Simulation summary

Compound & Space group & Theory & PDOS(EF) of yttrium 4d orbitals per eV per atom of Y & PDOS(EF) of copper 3d orbitals per eV per atom of Cu & PDOS(EF) of tin 5s orbitals per eV per atom of Sn & PDOS(EF) of tin 5p orbitals per eV per atom of Sn \\
\hline
YCuSn & P63/mmc, hexagonal & r²SCAN & 0.54 & 0.076 & 0.007 & 0.14 \\